{"formula": "Ca9B2C4Cl8", "sg": "Cmcm", "xc": "r2SCAN", "electron occupation of the 2p subshell per boron atom": 2.5, "electron occupation of the 2p subshell per carbon atom": 4.0, "band center ε_2p − E_VBM of occupied C states [eV]": -1.65, "electron occupation of the 3p subshell per chlorine atom": 5.8, "band center ε_3p − E_VBM of occupied Cl states [eV]": -5.18}
{"formula": "C18H12Br2N2Pd", "sg": "#2", "xc": "r2SCAN+rVV10", "ΔE(VB1–VB2) [eV]": 0.00}
{"formula": "NaYOsH6", "sg": "F-43m", "xc": "MACE-MPA-0 (machine-learned potential)", "volume per atom [Å^3/atom]": 9.8}
{"formula": "BaCu2SnS4", "sg": "#152", "case": "hydrogen in an interstitial position (H_i), in the growth that favours it most", "xc": "r2SCAN with HSE06 band edges", "E_form (EF at midgap) [eV]": 1.59}
{"formula": "Pb5Ti5O14", "sg": "P1", "case": "Cl on O's site, site 1a at 0.42 0.78 0.89", "xc": "r2SCAN with HSE06 band edges", "remark": "further charges may be stable", "zero-phonon line for hole capture in charge state 0 [eV]": 1.03, "E_rel (h⁺ capture at q = 0) [eV]": 0.39, "mean phonon energy of the q → q + 1 hole-capture transition with q = 0 [meV]": 63, "Huang–Rhys factor S (lower bound, hole capture, q = 0)": 6.2, "classical barrier height Eb for nonradiative h⁺ capture at q = 0 [eV]": 0.27, "photoluminescence peak energy for radiative recombination of a valence-band hole with the defect in charge state 0 [eV]": 0.65}
{"formula": "Sr2Ru2Ga2C", "sg": "C2/m", "xc": "r2SCAN", "unscreened plasma frequency [eV]": 2.82, "RMS Fermi velocity [×10⁵ m/s]": 3.17, "product of electrical resistivity ρ and carrier mean free path λ [×10⁻¹⁶ Ω m²]": 21.9, "lowest Drude plasma frequency [eV]": 1.96, "maximum Drude plasma frequency [eV]": 3.49, "resistivity–mean free path product along the best axis [×10⁻¹⁶ Ω m²]": 15.7}
{"formula": "CdS2O6F2", "sg": "P-3", "xc": "HSE06", "computed minimum direct energy gap [eV]": 7.37, "computed Eg (with SOC) [eV]": 6.56}
{"formula": "Sc6Fe2Pt", "sg": "Immm", "xc": "r2SCAN", "Fermi-level density of states g(EF) in the presence of SOC [per eV per atom]": 0.92, "SOC-corrected cohesive energy [eV/atom]": 4.59}
{"formula": "TlSr2FeO5", "sg": "#36", "xc": "HSE06", "maximum absolute local magnetic moment on Fe (atomic-sphere integration) [μ_B]": 3.75, "maximum absolute local magnetic moment on O (atomic-sphere integration) [μ_B]": 0.21}
{"formula": "TaVRh", "sg": "#99", "xc": "r2SCAN", "interband part of Im ε(ω) at a photon energy of 3 eV": 23, "interband part of Im ε(ω) at a photon energy of 5 eV": 13}
{"formula": "Rb2La2NpS6", "sg": "#12", "xc": "r2SCAN+rVV10", "Nv at room temperature [per cm³]": 4.9e+20, "VB1–VB2 splitting in the spin channel of the VBM [eV]": 0.00, "energy distance to the opposite-spin VBM [eV]": 0.63}
{"formula": "SrRh2Cu", "sg": "#160", "xc": "r2SCAN + SOC", "spin magnetisation [T]": 0.13}
{"formula": "RhCuGe", "sg": "#129", "xc": "r2SCAN", "remark": "metallic, and in good metals electrons carry most of the heat", "bulk/shear modulus ratio": 3.04, "longitudinal sound velocity vL [km/s]": 5.22, "shear-wave speed cs [km/s]": 2.50, "average sound velocity [km/s]": 2.81, "Debye temperature TD [K]": 352, "minimum phonon thermal conductivity [W/m-K]": 1.0}
{"formula": "Ti7As2S2", "sg": "Imm2", "xc": "r2SCAN", "ħω_p (intraband, unscreened) [eV]": 2.32, "lowest principal unscreened plasma frequency [eV]": 1.70, "lowest plasmon excitation energy [eV]": 20.13, "solar absorptance of an opaque sample [%]": 42, "T_vis of a 10 nm film [%]": 22, "hyperbolic window width [eV]": 0.00}
{"formula": "KPb(CO3)2", "sg": "C2/c", "xc": "r2SCAN", "average Bader charge of K [e]": 0.89, "average Bader charge of Pb [e]": 1.76, "average Bader charge of C [e]": 2.36, "average Bader charge of O [e]": -1.23}
{"formula": "ordered ZnSe0.5Te0.5", "sg": "#156", "measured": "ZnSe0.5Te0.5 (alloy, F-43m): band gap = 2.3 eV", "xc": "TPSSh", "computed lowest direct band-gap energy E_dir [eV]": 1.399}